DFT results

[r2SCAN, of the electrons alone, at long wavelengths] pyrochlore La2Hf2O7: linear birefringence = 0.000, refractive index (RI) = 2.074
[HSE06, on the structure from r2SCAN, of the electrons alone, at long wavelengths] Li5 S5 U1 in C2/m, No. 12: linear birefringence = 0.101, refractive index (RI) = 2.209
[r2SCANh, of the electrons alone, at long wavelengths] Mg3Al2N4 in C2/c: linear birefringence = 0.055, refractive index (RI) = 2.078
[r2SCAN0, of the electrons alone, at long wavelengths] takedaite (Ca3(BO3)2): linear birefringence = 0.097, refractive index (RI) = 1.676